First-principles data

compound, symmetry, method, remark, net magnetic moment [μB per formula unit]
Nb1 S3 Sb1, "Pnma, orthorhombic", optB86b-vdW, -, 0.00
Cd4 S5 Zn1, "R3m, rhombohedral", r2SCAN, -, 0.00
β-PtO2, Pnnm, HSE06, -, 0.00
Co1 Ga1 Mn1 Ti1, "F-43m, cubic", PBEsol+SOC, -, 0.93
O7 Sr1 Ti3, "P2_1/m, monoclinic", r2SCAN, -, 0.00
perovskite KVF3, Pm-3m, PBEsol+U, not the ground state, 3.0
CsAlGeS4, I-4, r2SCAN+rVV10, -, 0.00
La1 Rh1, "Cmcm, orthorhombic", r2SCAN+rVV10, -, 0.00
Ga3 O12 V2 Y3, "C2/c, monoclinic", r2SCAN+U, -, 0.00
V2MoS4Se2, P3m1, OFR2, other calculations of this phase find no net moment, 1.83
Cu6 La4 Mn1 S10, "P-1, triclinic", vdW-DF3-opt2, -, 5.00
F6 Tl2 V1, "I4/mmm, tetragonal", r2SCAN+U, the magnetic order is undecided, 1.00
Fe4Ta2O9, P-3c1, r2SCAN, another spin order may be lower, 16.00
Au5 Pu1, "P6/mmm, hexagonal", HSE06, another spin order may be lower, 5.56
C4 Mo1 N1 Ti4, "R-3m, rhombohedral", r2SCAN, -, 0.00
Li7Co3O10, C2/m, r2SCAN+U, the magnetic order is undecided, 4.0
Hf2CrN, R-3m, LDA, another spin order may be lower, 2.13
Au1 Hf1, "P4/nmm, tetragonal", optB86b-vdW, -, 0.00
MnCu5In2, P4/mmm, r2SCAN, -, 0.00
Bi14 O24 S1, "Cm, monoclinic", HSE06, -, 0.00
Fe7As, I4/mmm, r2SCAN, -, 18.60
Al8 Cr1, "P6_3/mcm, hexagonal", r2SCAN, -, 0.00
Cu1 K1 Mn1 O3, "C2/c, monoclinic", r2SCAN, -, 0.00
BiMnO3, R3m, r2SCAN+rVV10, -, 4.0